Simulation summary

crystal & space group & functional & remark & mixing energy relative to RuAl and RuGe in the Pm-3m structure [meV per atom] \\
\hline
Ru2AlGe & P4/mmm & LAK & doubtful: the cell and its end members may not have kept one structure & -55.06 \\